First-principles data

Formula & Symmetry & Method & Energy above hull [meV/atom] & Cohesive energy [eV/atom] & Density [g/cm³] & Formation energy with spin-orbit coupling [eV/atom] \\
\hline
K$_{3}$AmAs$_{2}$S$_{8}$ & C2/c, no. 15 & r2SCAN+rVV10 & 10 & 3.58 & 3.36 & -1.005 \\